Task: estimate the rVV10 result for a 2D sheet of InSbTe3 (space group Pnma) (layer count 1).
Answer: cleaving energy 0.40 J m-2

Task: estimate the r2SCAN+D3(BJ) result for a 2D sheet of 1T-TaS2 (3 layers thick).
Answer: cleaving energy 0.48 J m-2

Task: estimate the rVV10 result for a 2D sheet of In2Po5 (space group C2/m) (2 layers thick).
Answer: cleaving energy 0.46 J m-2

Task: estimate the r2SCAN+D3(BJ) result for a 2D sheet of Ti2Te2P (space group R-3m) (3 layers thick).
Answer: cleaving energy 0.45 J m-2

Q: What does rVV10 give for a 2D sheet of CrNbS5 (space group P21/m) (2 layers thick)?
A: The cleaving energy is 0.52 J m-2.

Q: What does rVV10 give for a sheet of Sn2PtSe6 (space group C2/m) (1 layer)?
A: The cleaving energy is 0.42 J m-2.

Q: What does rVV10 give for a 2D sheet of Sn2TeS6 (space group P-31m) (layer count 1)?
A: The cleaving energy is 0.34 J m-2.

Q: What does rVV10 give for a 2D sheet of NbTe2 (space group P63/mmc) (layer count 1)?
A: The cleaving energy is 0.56 J m-2.

Q: What does SevenNet-l3i5+D3(BJ) (machine-learned potential) give for a 2D sheet of CdV2Br6 (space group C2/m) (layer count 1) (remark: not the ground state)?
A: The cleaving energy is 0.23 J m-2.

Task: estimate the rVV10 result for a sheet of Sb3AsS6 (space group P21/m) (2 layers).
Answer: cleaving energy 0.51 J m-2

Task: estimate the HSE06+D3 result for a 2D sheet of BiSb2GaTe6 (space group Cm) (layer count 1).
Answer: cleaving energy 0.24 J m-2

Q: What does r2SCAN+D3(BJ) give for a 2D sheet of VHf2S6 (space group R-3) (2 layers thick)?
A: The cleaving energy is 0.39 J m-2.